Computed values

Crystal, Space group, Method, Average volume per atom [Å3/atom]
La6As5, C2/m, r²SCAN+rVV10, 32
Pb2Ge3C, Imm2, HSE, 24